- MgY2O4 (Pbam): DFT (r2SCAN) net moment 0.00 μB/formula unit
- TaGe2 (Pnma): DFT (r2SCAN) net moment 0.00 μB/formula unit
- ScFeF6 (R-3): r2SCANh (remark: other calculations of this phase find no net moment) net moment 5.00 μB/formula unit
- Cu2Ca3Si2 (Immm): DFT (r2SCAN) net moment 0.00 μB/formula unit
- Nd3LaBa4N4 (I4mm): DFT-PBEsol (remark: another spin order may be lower) net moment 9.28 μB/formula unit
- Co3CuAl2 (P4mm): DFT (LDA) (remark: another spin order may be lower) net moment 2.40 μB/formula unit
- TiPtCu (I4mm): DFT (r2SCAN) net moment 0.00 μB/formula unit
- NiSrGeH (P4/nmm): DFT (r2SCAN) net moment 0.00 μB/formula unit
- AuKO2 (Cmcm): DFT (r2SCAN) net moment 0.00 μB/formula unit
- Ba5PbP2 (C2/c): r2SCAN+rVV10 net moment 0.00 μB/formula unit
- BaMn2F6 (P-31m): r2SCAN+U net moment 10.00 μB/formula unit
- RhCoFeV (Pmmm): PBEsol+SOC (remark: another spin order may be lower) net moment 1.22 μB/formula unit
- AlBaH5 (Pmn21): DFT (r2SCAN) net moment 0.00 μB/formula unit
- Sc2PdAg (Fm-3m): DFT-PBEsol net moment 0.00 μB/formula unit
- Ge(TeO3)2 (P21/c): DFT-PBE net moment 0.00 μB/formula unit
- SrYPd2Bi3 (Cmcm): DFT (r2SCAN) net moment 0.00 μB/formula unit
- IrBaRbH6 (P4/nmm): DFT (r2SCAN) net moment 0.00 μB/formula unit
- orthorhombic Fe2CuS3: vdW-DF2 (remark: in its own antiferromagnetic order) net moment 0.00 μB/formula unit
- Co4GeTi (P-6m2): optB86b-vdW net moment 0.00 μB/formula unit
- HgWSe2 (P-6m2): r2SCAN+rVV10 net moment 0.00 μB/formula unit
- Ba3ZrIr2O9 (P63/mmc): DFT (r2SCAN) net moment 0.00 μB/formula unit
- AlCuTi (Cmcm): DFT (r2SCAN) net moment 1.30 μB/formula unit
- RbN4Cl (P-4m2): r2SCAN+rVV10 net moment 0.00 μB/formula unit
- Pb2Mn5O12 (C2/m): r2SCAN+U+rVV10 net moment 0.00 μB/formula unit
- LaBO3 (Pnma): hybrid DFT (HSE06) net moment 0.00 μB/formula unit
- Ir2Cr2Sr3O12 (Pn-3m): DFT (r2SCAN) net moment 0.00 μB/formula unit
- C8H6CuN8 (C2/c): r2SCAN+rVV10 net moment 1.00 μB/formula unit
- Sr4NiWO8 (Cmmm): DFT (r2SCAN) net moment 0.00 μB/formula unit
- Co2YGe (Cmcm): hybrid DFT (HSE06) (remark: another spin order may be lower) net moment 0.97 μB/formula unit
- Tl2NaCsCl6 (R3): r2SCAN+rVV10 net moment 0.00 μB/formula unit
- Cs4Sr4(AsO3)3(BO3) (R3): DFT (r2SCAN) net moment 0.00 μB/formula unit
- Cu2Br3Cl (P1): optB86b-vdW net moment 0.00 μB/formula unit